First-principles data

| compound | method | unit-cell volume [Å³] | number of formula units Z | volume per atom [Å³] |
|---|---|---|---|---|
| B2 cesium fluoride | PBEsol | 46.06 | 1 | 23.03 |